## Sr2Sc2O5 (Pbam)
r2SCAN results
STH level depth: 1.79 eV
EST(h⁺): 0.63 eV